DFT results

crystal  symmetry  method  result
monoclinic K6U5V2O23  P21/c  r²SCAN shifted to the HSE06 gap+SOC  lowest photon energy with direct absorption coefficient α_dir ≥ 1 μm⁻¹ 3.52 eV; calculated absorption onset relative to the band gap 0.10 eV; lowest photon energy with direct absorption coefficient α_dir ≥ 10 μm⁻¹ 4.19 eV; linear absorption coefficient (direct transitions, 589 nm) 0.00 per μm; theoretical maximum power conversion efficiency of a 0.5 μm thick solar cell from direct absorption 1.2 %
C22H32N6O6  P-1  r²SCAN+rVV10 shifted to the HSE06 gap  lowest photon energy with direct absorption coefficient α_dir ≥ 1 μm⁻¹ 4.25 eV; calculated absorption onset relative to the band gap 0.01 eV; lowest photon energy with direct absorption coefficient α_dir ≥ 10 μm⁻¹ 4.31 eV; linear absorption coefficient (direct transitions, 589 nm) 0.00 per μm; theoretical maximum power conversion efficiency of a 0.5 μm thick solar cell from direct absorption 0.0 %
triclinic CaZnSi3O8  P-1  r²SCAN shifted to the HSE06 gap  lowest photon energy with direct absorption coefficient α_dir ≥ 1 μm⁻¹ 6.60 eV; calculated absorption onset relative to the band gap 0.52 eV; lowest photon energy with direct absorption coefficient α_dir ≥ 10 μm⁻¹ 7.79 eV; linear absorption coefficient (direct transitions, 589 nm) 0.00 per μm; theoretical maximum power conversion efficiency of a 0.5 μm thick solar cell from direct absorption 0.0 %
trigonal LiPbYF6  P-31c  r²SCAN shifted to the HSE06 gap+SOC  lowest photon energy with direct absorption coefficient α_dir ≥ 1 μm⁻¹ 6.17 eV; calculated absorption onset relative to the band gap 0.02 eV; lowest photon energy with direct absorption coefficient α_dir ≥ 10 μm⁻¹ 6.25 eV; linear absorption coefficient (direct transitions, 589 nm) 0.00 per μm; theoretical maximum power conversion efficiency of a 0.5 μm thick solar cell from direct absorption 0.0 %
monoclinic K2UBr2Cl4  C2/m  r²SCAN+U shifted to the HSE06 gap  lowest photon energy with direct absorption coefficient α_dir ≥ 1 μm⁻¹ 3.67 eV; calculated absorption onset relative to the band gap 0.52 eV; linear absorption coefficient (direct transitions, 589 nm) 0.00 per μm; theoretical maximum power conversion efficiency of a 0.5 μm thick solar cell from direct absorption 0.4 %
triclinic Ni(UO2)2(PO4)2·12H2O  P-1  r²SCAN+U+rVV10 shifted to the HSE06 gap  lowest photon energy with direct absorption coefficient α_dir ≥ 1 μm⁻¹ 4.94 eV; calculated absorption onset relative to the band gap 0.71 eV; lowest photon energy with direct absorption coefficient α_dir ≥ 10 μm⁻¹ 5.16 eV; linear absorption coefficient (direct transitions, 589 nm) 0.00 per μm; theoretical maximum power conversion efficiency of a 0.5 μm thick solar cell from direct absorption 0.0 %
trigonal Rb3CrV2O8  P-3m1  r²SCAN+U shifted to the HSE06 gap  lowest photon energy with direct absorption coefficient α_dir ≥ 1 μm⁻¹ 4.30 eV; calculated absorption onset relative to the band gap 0.25 eV; lowest photon energy with direct absorption coefficient α_dir ≥ 10 μm⁻¹ 4.69 eV; linear absorption coefficient (direct transitions, 589 nm) 0.00 per μm; theoretical maximum power conversion efficiency of a 0.5 μm thick solar cell from direct absorption 0.0 %
NiHfBr6  P-31c  r²SCAN+U+rVV10 shifted to the HSE06 gap  lowest photon energy with direct absorption coefficient α_dir ≥ 1 μm⁻¹ 3.75 eV; calculated absorption onset relative to the band gap 0.04 eV; lowest photon energy with direct absorption coefficient α_dir ≥ 10 μm⁻¹ 3.90 eV; linear absorption coefficient (direct transitions, 589 nm) 0.00 per μm; theoretical maximum power conversion efficiency of a 0.5 μm thick solar cell from direct absorption 0.4 %
NaIO3  Pnma  r²SCAN shifted to the HSE06 gap  lowest photon energy with direct absorption coefficient α_dir ≥ 1 μm⁻¹ 5.36 eV; calculated absorption onset relative to the band gap 0.25 eV; lowest photon energy with direct absorption coefficient α_dir ≥ 10 μm⁻¹ 5.44 eV; linear absorption coefficient (direct transitions, 589 nm) 0.00 per μm; theoretical maximum power conversion efficiency of a 0.5 μm thick solar cell from direct absorption 0.0 %
monoclinic C4HF3N2O  P21/c  r²SCAN+rVV10 shifted to the HSE06 gap  lowest photon energy with direct absorption coefficient α_dir ≥ 1 μm⁻¹ 4.18 eV; calculated absorption onset relative to the band gap 0.00 eV; lowest photon energy with direct absorption coefficient α_dir ≥ 10 μm⁻¹ 4.19 eV; linear absorption coefficient (direct transitions, 589 nm) 0.00 per μm; theoretical maximum power conversion efficiency of a 0.5 μm thick solar cell from direct absorption 0.0 %
trigonal BaZn3(BO3)2F2  P-3  r²SCAN shifted to the HSE06 gap  lowest photon energy with direct absorption coefficient α_dir ≥ 1 μm⁻¹ 6.37 eV; calculated absorption onset relative to the band gap 0.69 eV; lowest photon energy with direct absorption coefficient α_dir ≥ 10 μm⁻¹ 7.17 eV; linear absorption coefficient (direct transitions, 589 nm) 0.00 per μm; theoretical maximum power conversion efficiency of a 0.5 μm thick solar cell from direct absorption 0.0 %
C6H16Cl2N2O3  P21  r²SCAN+rVV10 shifted to the HSE06 gap  lowest photon energy with direct absorption coefficient α_dir ≥ 1 μm⁻¹ 6.50 eV; calculated absorption onset relative to the band gap 0.08 eV; lowest photon energy with direct absorption coefficient α_dir ≥ 10 μm⁻¹ 7.96 eV; linear absorption coefficient (direct transitions, 589 nm) 0.00 per μm; theoretical maximum power conversion efficiency of a 0.5 μm thick solar cell from direct absorption 0.0 %
ZnCr2O7  P21  r²SCAN shifted to the HSE06 gap  lowest photon energy with direct absorption coefficient α_dir ≥ 1 μm⁻¹ 3.92 eV; calculated absorption onset relative to the band gap 0.02 eV; lowest photon energy with direct absorption coefficient α_dir ≥ 10 μm⁻¹ 4.04 eV; linear absorption coefficient (direct transitions, 589 nm) 0.00 per μm; theoretical maximum power conversion efficiency of a 0.5 μm thick solar cell from direct absorption 0.1 %
AgSi2BO6  C2/c  r²SCAN shifted to the HSE06 gap  lowest photon energy with direct absorption coefficient α_dir ≥ 1 μm⁻¹ 5.46 eV; calculated absorption onset relative to the band gap 0.90 eV; lowest photon energy with direct absorption coefficient α_dir ≥ 10 μm⁻¹ 7.74 eV; linear absorption coefficient (direct transitions, 589 nm) 0.00 per μm; theoretical maximum power conversion efficiency of a 0.5 μm thick solar cell from direct absorption 0.0 %
monoclinic Bi2ScRhO6  P21/c  r²SCAN shifted to the HSE06 gap  lowest photon energy with direct absorption coefficient α_dir ≥ 1 μm⁻¹ 3.26 eV; calculated absorption onset relative to the band gap 0.47 eV; lowest photon energy with direct absorption coefficient α_dir ≥ 10 μm⁻¹ 3.39 eV; linear absorption coefficient (direct transitions, 589 nm) 0.00 per μm; theoretical maximum power conversion efficiency of a 0.5 μm thick solar cell from direct absorption 2.1 %
monoclinic SrFeSbO5  C2/c  r²SCAN+U shifted to the HSE06 gap  lowest photon energy with direct absorption coefficient α_dir ≥ 1 μm⁻¹ 4.28 eV; calculated absorption onset relative to the band gap 0.29 eV; lowest photon energy with direct absorption coefficient α_dir ≥ 10 μm⁻¹ 4.64 eV; linear absorption coefficient (direct transitions, 589 nm) 0.00 per μm; theoretical maximum power conversion efficiency of a 0.5 μm thick solar cell from direct absorption 0.0 %